Calculated properties

compound; symmetry; theory; result
Ga2RhC4O4Cl7; P-1; r2SCAN+rVV10; "electrons per atom (filled shells, C 2p) 2.0; band centre from the valence band top (filled shells, C 2p) -6.35 eV; electrons per atom (filled shells, O 2p) 4.3; band centre from the valence band top (filled shells, O 2p) -6.68 eV; electrons per atom (filled shells, Cl 3p) 5.4; band centre from the valence band top (filled shells, Cl 3p) -2.06 eV"
LaYCo17 intermetallic; R3m; r2SCAN; "electrons per atom (filled shells, Co 3d) 7.7; band centre from the Fermi level (filled shells, Co 3d) -2.87 eV"
Ni7Pt5; P2; r2SCAN; "electrons per atom (filled shells, Ni 3d) 8.7; electrons per atom (filled shells, Pt 5d) 9.0; band centre from the Fermi level (filled shells, Pt 5d) -3.85 eV"
BaRh3GeB; Cmcm; r2SCAN; "electrons per atom (filled shells, Ba 5p) 5.9; band centre from the Fermi level (filled shells, Ba 5p) -12.65 eV; electrons per atom (filled shells, Rh 4d) 8.5; band centre from the Fermi level (filled shells, Rh 4d) -2.25 eV; electrons per atom (filled shells, Ge 4s) 1.5; band centre from the Fermi level (filled shells, Ge 4s) -8.76 eV"
CsMnICl2; R-3m; r2SCAN+U+rVV10; "electrons per atom (filled shells, Cs 5p) 6.0; band centre from the valence band top (filled shells, Cs 5p) -7.68 eV; electrons per atom (filled shells, Mn 3d) 5.2; band centre from the valence band top (filled shells, Mn 3d) -3.61 eV; electrons per atom (filled shells, I 5p) 5.6; band centre from the valence band top (filled shells, I 5p) -1.60 eV"
Ba3Pt8Ag intermetallic; R3m; r2SCAN; "electrons per atom (filled shells, Ba 5p) 6.0; band centre from the Fermi level (filled shells, Ba 5p) -13.06 eV; electrons per atom (filled shells, Pt 5d) 9.1; band centre from the Fermi level (filled shells, Pt 5d) -2.87 eV; electrons per atom (filled shells, Ag 4d) 9.9; band centre from the Fermi level (filled shells, Ag 4d) -4.20 eV"
CaRh4Bi12 intermetallic; Im-3; r2SCAN+rVV10; "electrons per atom (filled shells, Rh 4d) 8.4; band centre from the Fermi level (filled shells, Rh 4d) -2.79 eV; electrons per atom (filled shells, Bi 6s) 1.8; band centre from the Fermi level (filled shells, Bi 6s) -11.17 eV; electrons per atom (filled shells, Bi 6p) 3.2; band centre from the Fermi level (filled shells, Bi 6p) -3.06 eV"
Ti3CuGa2 intermetallic; P4/mmm; r2SCAN; "electrons per atom (filled shells, Ti 3d) 3.0; band centre from the Fermi level (filled shells, Ti 3d) -1.58 eV; electrons per atom (filled shells, Cu 3d) 9.6; band centre from the Fermi level (filled shells, Cu 3d) -3.38 eV; electrons per atom (filled shells, Ga 4s) 1.1; band centre from the Fermi level (filled shells, Ga 4s) -6.98 eV"
Y2Zr4Al3C3 (yttrium zirconium aluminum carbide); C2/c; r2SCAN; "electrons per atom (filled shells, Y 4d) 1.9; electrons per atom (filled shells, Zr 4d) 2.9; band centre from the Fermi level (filled shells, Zr 4d) -2.38 eV; electrons per atom (filled shells, Al 3p) 2.4; band centre from the Fermi level (filled shells, Al 3p) -2.22 eV; electrons per atom (filled shells, C 2p) 3.3"
cerium(IV) molybdate; P-3m1; r2SCAN+rVV10; "electrons per atom (filled shells, O 2p) 4.6; band centre from the valence band top (filled shells, O 2p) -1.63 eV"
CaY2Mg2; Cmcm; r2SCAN; "electrons per atom (filled shells, Y 4d) 2.4; band centre from the Fermi level (filled shells, Y 4d) -0.93 eV"
Ca3Mn2Cu2Sb4 (calcium manganese copper antimonide); P-3m1; r2SCAN; "electrons per atom (filled shells, Sb 5p) 4.7; band centre from the Fermi level (filled shells, Sb 5p) -3.11 eV"
Ti2Ta2Rh; I4/mmm; r2SCAN; "electrons per atom (filled shells, Ti 3d) 2.8; band centre from the Fermi level (filled shells, Ti 3d) -1.67 eV; electrons per atom (filled shells, Ta 5d) 4.1; band centre from the Fermi level (filled shells, Ta 5d) -1.74 eV; electrons per atom (filled shells, Rh 4d) 8.3; band centre from the Fermi level (filled shells, Rh 4d) -3.14 eV"
SrRh2Si2 (strontium rhodium silicide); I4/mmm; r2SCAN; "electrons per atom (filled shells, Rh 4d) 8.4; band centre from the Fermi level (filled shells, Rh 4d) -3.40 eV; electrons per atom (filled shells, Si 3p) 2.9; band centre from the Fermi level (filled shells, Si 3p) -3.60 eV"
cubic barium fluoride; Fm-3m; r2SCAN; "electrons per atom (filled shells, Ba 5p) 5.9; band centre from the valence band top (filled shells, Ba 5p) -8.04 eV; electrons per atom (filled shells, F 2p) 5.8; band centre from the valence band top (filled shells, F 2p) -0.58 eV"
Ba4Ge2Bi5; P2/m; r2SCAN+rVV10; "electrons per atom (filled shells, Bi 6s) 1.8; band centre from the Fermi level (filled shells, Bi 6s) -10.70 eV; electrons per atom (filled shells, Bi 6p) 3.8; band centre from the Fermi level (filled shells, Bi 6p) -2.20 eV"
Nb4InC3 (niobium indium carbide); P63/mmc; r2SCAN; "electrons per atom (filled shells, C 2p) 3.2; band centre from the Fermi level (filled shells, C 2p) -4.70 eV"
KMg(NH)(NH2); Pnma; r2SCAN; "electrons per atom (filled shells, K 3p) 6.0; band centre from the valence band top (filled shells, K 3p) -13.41 eV; electrons per atom (filled shells, N 2p) 4.7; band centre from the valence band top (filled shells, N 2p) -2.44 eV; electrons per atom (filled shells, H 1s) 0.4; band centre from the valence band top (filled shells, H 1s) -5.81 eV"
Cs2CuAl3F12 (cesium copper aluminum fluoride); R-3m; r2SCAN; "electrons per atom (filled shells, F 2p) 5.7; band centre from the valence band top (filled shells, F 2p) -7.54 eV"
LaMgIn3 intermetallic; I-4m2; r2SCAN; "electrons per atom (filled shells, In 5p) 2.4; band centre from the Fermi level (filled shells, In 5p) -2.92 eV"
C9H8F7NSi; P-1; r2SCAN+rVV10; "electrons per atom (filled shells, C 2p) 2.5; band centre from the valence band top (filled shells, C 2p) -5.76 eV; electrons per atom (filled shells, F 2p) 5.2; band centre from the valence band top (filled shells, F 2p) -6.88 eV"
Ba2S (barium sulfide); P4/nmm; r2SCAN+rVV10; "electrons per atom (filled shells, Ba 5p) 6.0; band centre from the Fermi level (filled shells, Ba 5p) -14.53 eV; electrons per atom (filled shells, S 3p) 5.5; band centre from the Fermi level (filled shells, S 3p) -3.71 eV"
C4H12O6P2; P-1; r2SCAN+rVV10; "electrons per atom (filled shells, C 2p) 3.3; band centre from the valence band top (filled shells, C 2p) -3.03 eV; electrons per atom (filled shells, H 1s) 0.6; band centre from the valence band top (filled shells, H 1s) -4.26 eV; electrons per atom (filled shells, P 3p) 1.3; band centre from the valence band top (filled shells, P 3p) -4.95 eV"
C2H10MgN8O4; P21/c; r2SCAN+rVV10; "electrons per atom (filled shells, H 1s) 0.4; band centre from the valence band top (filled shells, H 1s) -5.95 eV"
LaNi3Ge2 (lanthanum nickel germanide); P63/mmc; r2SCAN; "electrons per atom (filled shells, La 5d) 2.2; band centre from the Fermi level (filled shells, La 5d) -2.42 eV; electrons per atom (filled shells, La 4f) 0.2; band centre from the Fermi level (filled shells, La 4f) -1.72 eV; electrons per atom (filled shells, Ni 3d) 8.9; band centre from the Fermi level (filled shells, Ni 3d) -1.96 eV"
Ba3Ga2Si3 (barium gallium silicide); Cmcm; r2SCAN; "electrons per atom (filled shells, Si 3p) 3.3; band centre from the Fermi level (filled shells, Si 3p) -2.63 eV"
La3Zn2In intermetallic; Cmmm; r2SCAN; "electrons per atom (filled shells, La 5d) 2.5; band centre from the Fermi level (filled shells, La 5d) -1.56 eV; electrons per atom (filled shells, La 4f) 0.1; band centre from the Fermi level (filled shells, La 4f) -0.90 eV; electrons per atom (filled shells, Zn 3d) 9.9; band centre from the Fermi level (filled shells, Zn 3d) -7.13 eV"
Ca3Mg2Ni2As4 (calcium magnesium nickel arsenide); P-3m1; r2SCAN; "electrons per atom (filled shells, Ni 3d) 9.0; band centre from the Fermi level (filled shells, Ni 3d) -1.34 eV; electrons per atom (filled shells, As 4s) 1.7; band centre from the Fermi level (filled shells, As 4s) -10.76 eV; electrons per atom (filled shells, As 4p) 4.7; band centre from the Fermi level (filled shells, As 4p) -2.65 eV"
SrPdScSe3 (strontium palladium scandium selenide); Cmcm; r2SCAN; "electrons per atom (filled shells, Pd 4d) 9.2; band centre from the Fermi level (filled shells, Pd 4d) -2.59 eV; electrons per atom (filled shells, Sc 3d) 1.7; electrons per atom (filled shells, Se 4p) 4.9; band centre from the Fermi level (filled shells, Se 4p) -2.96 eV"
La6Ag2AuC (lanthanum silver gold carbide); P21/c; r2SCAN; "electrons per atom (filled shells, La 5d) 2.1; band centre from the Fermi level (filled shells, La 5d) -1.54 eV; electrons per atom (filled shells, La 4f) 0.1; band centre from the Fermi level (filled shells, La 4f) -1.62 eV; electrons per atom (filled shells, Ag 4d) 9.7; band centre from the Fermi level (filled shells, Ag 4d) -5.15 eV"
C17H19NO2; P-1; r2SCAN+rVV10; "electrons per atom (filled shells, N 2p) 3.5; band centre from the valence band top (filled shells, N 2p) -3.66 eV"
La2InAl2; P4/mbm; r2SCAN; "electrons per atom (filled shells, La 5d) 2.2; band centre from the Fermi level (filled shells, La 5d) -1.52 eV; electrons per atom (filled shells, La 4f) 0.1; band centre from the Fermi level (filled shells, La 4f) -1.03 eV; electrons per atom (filled shells, In 5s) 1.1; band centre from the Fermi level (filled shells, In 5s) -5.69 eV"